First-principles data

With r²SCAN, we obtain for Sr2Pd3ZnAs4 (P-4m2) a real part of the dielectric function at 633 nm of -2.9 and an imaginary dielectric function ε<sub>2</sub>(633 nm) of 7.5.

With r²SCAN, we obtain for orthorhombic Sc<sub>2</sub>IrPtGa<sub>4</sub> (No. 38) a real part of the dielectric function at 633 nm of -3.4 and an imaginary dielectric function ε<sub>2</sub>(633 nm) of 20.

With r²SCAN, we obtain for tetragonal IrCuSn<sub>4</sub> (No. 141) a real part of the dielectric function at 633 nm of -6.8 and an imaginary dielectric function ε<sub>2</sub>(633 nm) of 33.

With r²SCAN, we obtain for monoclinic Cu<sub>2</sub>Au<sub>8</sub>Sn (No. 12) a real part of the dielectric function at 633 nm of -13 and an imaginary dielectric function ε<sub>2</sub>(633 nm) of 9.8.

Calculations on orthorhombic Mg<sub>5</sub>Bi (No. 65) with r²SCAN yield a real part of the dielectric function at 633 nm of -18 and an imaginary dielectric function ε<sub>2</sub>(633 nm) of 20.

With r²SCAN, we obtain for hexagonal YPt<sub>2</sub>In (No. 194) a real part of the dielectric function at 633 nm of -3.8 and an imaginary dielectric function ε<sub>2</sub>(633 nm) of 13.

With r²SCAN, we obtain for hexagonal CaMgPt (No. 189) a real part of the dielectric function at 633 nm of -11 and an imaginary dielectric function ε<sub>2</sub>(633 nm) of 18.

With r²SCAN, we obtain for PtTlH4 (C2/c) a real part of the dielectric function at 633 nm of 5.7 and an imaginary dielectric function ε<sub>2</sub>(633 nm) of 2.5.

With r²SCAN, we obtain for Sc2NiPt3 (Cmmm) a real part of the dielectric function at 633 nm of 5.4 and an imaginary dielectric function ε<sub>2</sub>(633 nm) of 26.

With r²SCAN, we obtain for Ta3Nb3Ru2 (Immm) a real part of the dielectric function at 633 nm of -2.4 and an imaginary dielectric function ε<sub>2</sub>(633 nm) of 25.

Calculations on La2ZnGa3Al4 (P-4m2) with r²SCAN yield a real part of the dielectric function at 633 nm of -2.0 and an imaginary dielectric function ε<sub>2</sub>(633 nm) of 28.

With r²SCAN, we obtain for trigonal Mg<sub>6</sub>RhAu<sub>2</sub> (No. 164) a real part of the dielectric function at 633 nm of -13 and an imaginary dielectric function ε<sub>2</sub>(633 nm) of 19.

With r²SCAN, we obtain for orthorhombic Cu<sub>3</sub>Si (No. 59) a real part of the dielectric function at 633 nm of -1.3 and an imaginary dielectric function ε<sub>2</sub>(633 nm) of 7.8.

With r²SCAN, we obtain for tetragonal YAu<sub>2</sub>Al<sub>2</sub> (No. 129) a real part of the dielectric function at 633 nm of -5.5 and an imaginary dielectric function ε<sub>2</sub>(633 nm) of 11.

Calculations on monoclinic Cu<sub>3</sub>Te<sub>2</sub> (No. 11) with r²SCAN yield a real part of the dielectric function at 633 nm of 8.2 and an imaginary dielectric function ε<sub>2</sub>(633 nm) of 4.5.

With r²SCAN, we obtain for La2Rh2Au (P4/mbm) a real part of the dielectric function at 633 nm of 0.40 and an imaginary dielectric function ε<sub>2</sub>(633 nm) of 26.